Task: estimate the r2SCAN meta-GGA result for BeTlSb (space group No. 187).
Answer: total spin moment 0.00 μB/formula unit

Q: What does PBEsol+SOC give for Pd4Ni (space group I4/mmm)?
A: The total spin moment is 2.01 μB/formula unit.

Task: estimate the r²SCAN+rVV10 result for ReSbO6 (space group No. 11).
Answer: net magnetic moment 0.00 μB/formula unit

Q: What does r²SCAN+U give for Sr3Co2NbO9 (space group No. 5)?
A: The total magnetic moment per formula unit is 0.00 μB.

Task: estimate the r2SCAN meta-GGA result for Cu2Be2GeO5 (space group No. 166) (remark: the magnetic order is undecided).
Answer: M_tot 0.55 μB per formula unit

Task: estimate the r2SCAN meta-GGA result for YMn6Sn6 (Y166) (space group No. 191) (remark: the magnetic order is undecided).
Answer: total spin moment per formula unit 21.07 μB

Task: estimate the HSEsol result for Rb2ReCl6 (space group No. 225) (remark: not the ground state).
Answer: magnetic moment 3.00 μB per formula unit

Task: estimate the r²SCAN+rVV10 result for In3AlSe6 (space group No. 8).
Answer: total magnetic moment 0.00 μB/formula unit

Task: estimate the r2SCAN meta-GGA result for SrAu5 (space group No. 191).
Answer: total magnetic moment 0.00 μB/formula unit

Task: estimate the r2SCAN meta-GGA result for Ba2HfReN5 (space group C2/m).
Answer: net magnetic moment 0.00 μB/formula unit

Q: What does r2SCAN meta-GGA give for Sc6Tl2B (space group P-3m1)?
A: The M_tot is 0.91 μB per formula unit.

Task: estimate the N12 result for CrPt7 (space group No. 139) (remark: doubtful; another spin order may be lower).
Answer: total magnetic moment per formula unit 2.55 μB

Task: estimate the r2SCAN meta-GGA result for YSF (yttrium sulfofluoride) (space group No. 187).
Answer: net moment per formula unit 0.00 μB

Q: What does r2SCAN meta-GGA give for Zn2In(BO3)Br2 (space group No. 146)?
A: The net moment per formula unit is 0.00 μB.

Q: What does DFT (PBE) give for CoZn (space group No. 187)?
A: The net magnetic moment is 1.35 μB/formula unit.

Task: estimate the r2SCAN meta-GGA result for CsMnVF6 (space group No. 74).
Answer: magnetic moment 0.00 μB/formula unit

Task: estimate the r2SCAN meta-GGA result for CoTeVO6 (space group No. 102) (remark: another spin order may be lower).
Answer: net magnetic moment 4.00 μB/formula unit

Task: estimate the HSE06 hybrid DFT result for WCoRh7 (space group No. 42) (remark: another spin order may be lower).
Answer: M_tot 1.26 μB per formula unit

Q: What does r²SCAN+rVV10 give for Bi2Mg10Te7 (space group Imm2)?
A: The net magnetic moment is 0.00 μB/formula unit.

Q: What does DFT-LDA give for Ag2CrInO4 (space group No. 12) (remark: not the ground state)?
A: The net moment per formula unit is 0.00 μB.

Task: estimate the DFT-LDA result for Co4Cu (space group No. 166) (remark: another spin order may be lower).
Answer: net moment 6.09 μB/formula unit

Q: What does r2SCAN meta-GGA give for MgCoSi (space group No. 129)?
A: The magnetic moment is 0.00 μB per formula unit.

Q: What does HSE06 hybrid DFT give for K2CuP (space group Cmcm)?
A: The total spin moment per formula unit is 0.00 μB.

Task: estimate the r2SCAN meta-GGA result for Li2O2 (space group R-3).
Answer: total magnetic moment 0.00 μB per formula unit